Computed values

the Ca-Pd-Pt compound Ca5Pd2Pt (I4/mcm, no. 140) was studied in r2SCAN meta-GGA, where its volume equals 25.5 Å³ per atom.
layered LiNbO2(0001) on orthorhombic Si2CN4(100) was studied in r2SCAN+rVV10, where its work of separation equals 0.740 J/m², its shortest distance across equals 1.95 Å and its interface dipole equals -3.05 eV.
Within r2SCAN + spin-orbit coupling, mobile electrons in BaCdSbF (P4/nmm, no. 129) (remark: The undoped crystal's own electrons and holes change the coefficient by 10 μV/K or more up to 10¹⁸ per cm³ at 600 K and up to 10¹⁹ at 900 K, and the second set's often at heavier doping and lower temperature too. Those values hang on the gap, and on giving electrons and holes the same relaxation time. r2SCAN usually makes a gap too narrow. HSE06 gives these bands a gap of 0.65 eV) is found to have a Seebeck coefficient at 600 K (doping 1e+18 per cm³) of -293 μV/K, a Seebeck coefficient at 600 K (doping 1e+19 per cm³) of -255 μV/K and a Seebeck coefficient at 600 K (doping 1e+20 per cm³) of -83 μV/K.
Within r2SCAN+rVV10, BaCaCuSb2 (Cmc21) is found to have a states at the Fermi level per eV per atom of its element (Ba 5d) of 0.35, a states at the Fermi level per eV per atom of its element (Ca 3d) of 0.20, a states at the Fermi level per eV per atom of its element (Cu 3d) of 0.34, a states at the Fermi level per eV per atom of its element (Sb 5s) of 0.012 and a states at the Fermi level per eV per atom of its element (Sb 5p) of 0.82.
Within r2SCAN meta-GGA, the Ta-Mo compound Ta5Mo4 (I4/mmm, no. 139) (remark: metallic, and in good metals electrons carry most of the heat) is found to have a bulk over shear modulus of 2.80, a longitudinal sound speed of 4.93 km/s, a transverse sound speed of 2.42 km/s, a mean sound speed of 2.72 km/s, a Debye temperature of 316 K and a minimum lattice thermal conductivity of 0.83 W/(m K).
Within HSE06 hybrid DFT, AgAlGeTe4 (I-4) is found to have a theoretical least direct gap of 1.80 eV, a theoretical band gap with spin-orbit coupling of 1.02 eV, a density of 5.37 g/cm³ and an energy above competing phases of 1 meV/atom.
Within r2SCAN+rVV10, Rb4CrS4 (rubidium chromium sulfide) (P42/nmc, no. 137) is found to have an electron effective mass of 2.90 electron masses.
A (0001) slab of GaTi3N2 (gallium titanium nitride) (P63/mmc, no. 194) (Ga termination above Ti) was studied in r2SCAN meta-GGA, where its work function equals 4.28 eV.
the V-Ru-Ga compound V4Ru5Ga (P4/mmm, no. 123) was studied in r2SCAN meta-GGA, where its Curie temperature equals 248 K, its mean field temperature equals 314 K, its Curie Weiss temperature equals 308 K and its magnon bandwidth equals 457 meV.
germanium disulfide (GeS2) (P42/nmc, no. 137) was studied in a model fitted to full electron-phonon transport (PBEsol, on bands fitted to HSE06's), where its best power factor with holes, as a mean over directions, by a model fitted to full matrix elements equals 12 μW/(cm K²).
Within r2SCAN+rVV10, RbNbOI4 (C2, no. 5) is found to have a nearest neighbours (Nb–O) of 1.75 Å, a nearest neighbours (Nb–I) of 2.78 Å and a nearest neighbours (Rb–I) of 3.61 Å.
Sc3InN2 (P63/mmc) was studied in r2SCAN meta-GGA, where its mean linear thermal expansion (1000 K) equals 10.0 ppm/K and its mean linear thermal expansion (1300 K) equals 10.1 ppm/K.
Within r2SCAN meta-GGA, the Hf-V-Ir compound Hf2V3Ir (R-3m, no. 166) is found to have a field gradient's asymmetry (Hf) of 0.00, a field gradient Vzz (V) of -1.68 ×10²¹ V/m² and a field gradient's asymmetry (V) of 0.82.
Within r2SCAN meta-GGA, the Ta-Mo-Ni compound Ta2MoNi (P4/mmm, no. 123) is found to have a density of 13.83 g/cm³, a mean distance to the nearest neighbour of 2.715 Å, a lattice constant a of 3.209 Å, a lattice constant c of 6.021 Å and a mean distance from the Mo site to its 14 nearest neighbours of 2.912 Å.
Within r2SCAN+rVV10, amorphous Hf26.1Mg12.9O53.1N7.9 (remark: a learned potential made the glass) is found to have a density of 8.11 g/cm³.
H at an interstitial site (H_i) in Ca2Pt3O8 (calcium platinum oxide) (R-3m, no. 166) (equilibrated with the crystal's decomposition phases) was studied in r2SCAN with HSE06 band edges (remark: further charges may be stable), where its formation energy with Fermi level in mid gap equals 1.46 eV.
MgCd2Se2S (Cmc21) was studied in r2SCAN+rVV10, where its rms displacement at 298 K (Se, a) equals 0.118 Å, its rms displacement at 298 K (Se, b) equals 0.124 Å, its rms displacement at 298 K (Se, c) equals 0.130 Å, its rms displacement at 298 K (S, a) equals 0.121 Å, its rms displacement at 298 K (S, b) equals 0.117 Å and its rms displacement at 298 K (S, c) equals 0.120 Å.
SrLaMgTaO6 (Pc, no. 7) (at a temperature of 600 K) was studied in r2SCAN meta-GGA, where its lattice thermal conductivity (a) equals 2.2 W/(m K), its lattice thermal conductivity (b) equals 1.9 W/(m K) and its lattice thermal conductivity (c) equals 2.1 W/(m K).
Within r2SCAN+rVV10, the Ba-Pd-Bi compound Ba2PdBi3 (Pmm2, no. 25) is found to have a states at the Fermi level per eV per atom of its element (Ba 5d) of 0.21, a states at the Fermi level per eV per atom of its element (Pd 4d) of 0.20, a states at the Fermi level per eV per atom of its element (Bi 6s) of 0.045 and a states at the Fermi level per eV per atom of its element (Bi 6p) of 0.44.
BaAgP (barium silver phosphide) (P63/mmc, no. 194) (at a temperature of 300 K) was studied in r2SCAN+rVV10, where its frequency below which heat is carried (50%) equals 61 cm-1 and its frequency below which heat is carried (90%) equals 109 cm-1.
Within r2SCAN meta-GGA, Ti3NiIr2InAl2 (Amm2, no. 38) is found to have a reflectance (450 nm) of 54 %, a reflectance (550 nm) of 54 %, a reflectance (633 nm) of 57 % and a reflectance (650 nm) of 58 %.
Within r2SCAN meta-GGA, Hf4ZnAlC2 (hafnium zinc aluminum carbide) (P-6m2, no. 187) is found to have a colour CIELAB (L*) of 70, a colour CIELAB (a*) of 8, a colour CIELAB (b*) of 3 and a colour CIELAB (C*) of 8.
SrY2Ga2O5S2 (I4/mmm, no. 139) was studied in r2SCAN+rVV10, where its shear modulus equals 85 GPa and its Young's modulus equals 213 GPa.
Holes in C6H3Li2N3O7 (P21, no. 4) was studied in HSE06 + spin-orbit coupling (remark: The holes are so heavy that they may hop rather than move in bands, which the calculation assumes), where its Seebeck coefficient at 600 K (doping 1e+18 per cm³) equals 767 μV/K, its Seebeck coefficient at 600 K (doping 1e+19 per cm³) equals 568 μV/K, its Seebeck coefficient at 600 K (doping 1e+20 per cm³) equals 369 μV/K and its Seebeck coefficient at 600 K (doping 1e+21 per cm³) equals 167 μV/K.